Computed values

Calculations on GdLu2Cd3 [Cmcm, No. 63] with r²SCAN yield a unit cell volume of 615.8 Å³ and a number of formula units Z of 4.